| Formula | Space group | Theory | Result |
|---|---|---|---|
| Al2AsP | R3m | DFT-PBE | cell volume V (hexagonal axes, 24 atoms) 533.0 Å³; volume per atom 22.21 Å³ |
| Li8HgCd3Cl16 | Pm | DFT-r2SCAN | cell volume V 594.2 Å³; number of formula units Z 1; volume per atom 21.22 Å³ |
| orthorhombic Pb$_4$CaS$_5$ | Immm | PET-OMAD-S (machine-learned potential) | cell volume V (20 atoms) 503.4 Å³ |
| VMoPt4 | Pmmm | GAM | cell volume V 90.47 Å³; number of formula units Z 1 |
| Bi2Ge2S5 | P21/m | r²SCAN+rVV10 | cell volume V (Z = 2) 424.4 Å³ |
| rock-salt KF | - | PET-OMAD-S (machine-learned potential) | cell volume V (Z = 4) 149.7 Å³ |
| tetragonal Ir$_4$Nb$_3$Mg | P4/mmm | DFT-r2SCAN | cell volume V (8 atoms) 125.4 Å³ |
| monoclinic Al$_2$LaCaSi$_2$ | C2/m | DFT (LDA) | cell volume V 256.6 Å³; number of atoms in the cell 12 |
| rhombohedral CsGeI$_3$ | - | r²SCAN0 | cell volume V (hexagonal axes, 15 atoms) 670.2 Å³ |
| MnScAlS2Se2 | P1 | DFT-r2SCAN | cell volume V (Z = 1) 180.5 Å³ |
| monoclinic NbTaK$_2$O$_6$ | C2 | DFT-PBE | cell volume V 323.6 Å³; number of formula units Z 2 |
| Pb4STeSe2 | P4/mmm | DFT-PBEsol | cell volume V (8 atoms) 232.8 Å³; volume per atom 29.10 Å³ |